Calculated properties

Crystal; Symmetry; System; Method; Electronic permittivity with the gap widened to HSE06's; Static permittivity with the gap widened to HSE06's
ZnGeN2; I-42d, No. 122; carriers: electrons; PBEsol, with the gap widened to HSE06's; 5.3; 10.0
MoTe2; R3m, No. 160; -; PBEsol, with the gap widened to HSE06's; 16.6; 18.0